Computed values

B2 GaRu by PET-OMAD-S (machine-learned potential) → bulk modulus B_0 206 GPa
hawleyite (cadmium sulfide) by PET-OMAD-S (machine-learned potential) → bulk modulus B_0 60 GPa [experimental value: CdS (hexagonal, P63mc): bulk modulus 59 GPa (293 K, polycrystal average from single-crystal data)]
TlPrHg2Te4 (P3m1) by r2SCAN+rVV10 → bulk modulus B_0 37 GPa
magnesium germanium nitride (R-3m, No. 166) by PBEsol → bulk modulus B_0 198 GPa
Li2CdGe (R-3m) by r2SCAN → bulk modulus B_0 47 GPa
LiIrIn2 (Fm-3m) by LDA → bulk modulus B_0 131 GPa
TiHfCN (P4/mmm, No. 123) by PET-OMAD-S (machine-learned potential) → bulk modulus B_0 253 GPa
AgAl intermetallic (P63/mmc, No. 194) by PET-OMAD-S (machine-learned potential) → bulk modulus B_0 112 GPa
CaPd2Ge2 (I4/mmm) by PBEsol → bulk modulus B_0 99 GPa
CsK2La3S6 (C2/m) by PBEsol → bulk modulus B_0 40 GPa
HgZnSeTe (R3m, No. 160) by PBEsol → bulk modulus B_0 48 GPa
sodium neptunium oxide Na5NpO6 (C2/m, No. 12) by r2SCAN → bulk modulus B_0 60 GPa